Q: What does r²SCAN give for BaMg2Ga2N4 (space group Cm)?
A: The gap slope with pressure is 48.2 meV/GPa, the calculated gap slope with log volume is -6.19 eV, the calculated least direct gap slope with log volume is -6.19 eV and the hydrostatic bulk modulus is 128 GPa.